Formula; Functional; Free energy of segregation to grain boundaries [eV]; Segregation energy at the deepest site [eV]; Volume added per dissolved atom [Å³]
Mo host with Al solute at T = 650 K; DFT (r2SCAN); -0.236; -0.445; -1.375